First-principles data

## hexagonal PdSnY (No. 189)
r²SCAN results
bulk modulus: 98 GPa

## tetragonal CuPd2Sc (No. 123)
PET-OMAD-S (machine-learned potential) results
bulk modulus: 143 GPa

## orthorhombic MoN4V3 (No. 42)
r²SCAN results
bulk modulus: 361 GPa

## monoclinic S7Sc5 (No. 12)
r²SCAN results
bulk modulus: 90 GPa

## monoclinic Bi2In2PSr2 (No. 12)
r²SCAN+rVV10 results
bulk modulus: 38 GPa

## tetragonal As2CoLaNi (No. 129)
r²SCAN results
bulk modulus: 130 GPa

## orthorhombic IrNiY (No. 74)
r²SCAN results
bulk modulus: 171 GPa

## hexagonal Al3La2Mg (No. 194)
r²SCAN results
bulk modulus: 62 GPa

## BaAuZnGa2 (I-4m2)
HSE results
bulk modulus: 55 GPa

## trigonal F6Ni2Sr (No. 162)
PET-OMat-S (machine-learned potential) results
bulk modulus: 71 GPa

## Cu2SnS2 (Pm)
r²SCAN results
bulk modulus: 41 GPa

## Mg3RhAg2 (P4/mmm)
PET-OMAD-S (machine-learned potential) results
bulk modulus: 79 GPa